DFT results

Q: What does HSE06 give for LiCdSeH (space group No. 166) (on the lattice of LiZnSeH)?
A: The calculated band gap is 2.54 eV.

Q: What does r²SCAN give for SrAg₂Se₂ (space group No. 139)?
A: The calculated band gap is 0.86 eV.

In the lab, unstrained CsBi4Te6 (C2/m) shows a band gap of 0.1 eV (approximate value).
Task: estimate the WC result for CsBi₄Te₆ (space group No. 12) (-1% biaxial strain in the (100) plane).
Answer: calculated band gap 0.36 eV

Task: estimate the HSE06 result for CsSnSb (space group No. 156).
Answer: calculated band gap 0.43 eV

Task: estimate the AM05 result for Y₃InN (space group No. 221) (+1.5% biaxial strain in the (001) plane).
Answer: calculated band gap 0.00 eV

Task: estimate the r²SCAN result for Ti₃NbC₄ (space group No. 221).
Answer: calculated band gap 0.00 eV

Task: estimate the r2SCAN+rVV10 result for Sr₃P₂ (space group No. 122).
Answer: calculated band gap 0.30 eV

Task: estimate the HSE06 result for Rb₂Ag₂SrCl₆ (space group No. 12).
Answer: calculated band gap 4.37 eV

Q: What does GW (G₀W₀@r2SCAN) give for ZrVO₄ (space group No. 13)?
A: The calculated band gap is 1.86 eV.

Q: What does r2SCANh give for body-centered cubic Ag₃PO₄ (on the r2SCAN structure)?
A: The calculated band gap is 1.46 eV.

Q: What does LDA give for LiLuNiSn (space group No. 216) (+2% biaxial strain in the (001) plane, other dimensions held)?
A: The calculated band gap is 0.40 eV.

Q: What does HSE06 give for CaPtGeSi₂ (space group No. 107)?
A: The calculated band gap is 0.00 eV.